Task: estimate the PBEsol result for Ga3BN2As2 in Cm.
Answer: conventional cell volume 232.1 Å³, number of atoms in the cell 16 and volume per atom 14.51 Å³

Q: What does r2SCAN give for CdSiF$_{6}$ in Fm-3m, no. 225?
A: The cell volume is 475.5 Å³ and the number of formula units Z is 4.

Q: What does HSE06 give for CrPtS$_{2}$ in R-3m, no. 166 (remark: doubtful: it relaxed to a cell whose proportions differ from the given one's by over 8%)?
A: The volume of the conventional unit cell (hexagonal axes, 12 atoms) is 210.9 Å³.

Task: estimate the r2SCAN result for KNa$_{3}$Li$_{2}$AlAs$_{3}$ in P-1, no. 2.
Answer: unit-cell volume 457.6 Å³ and number of formula units Z 2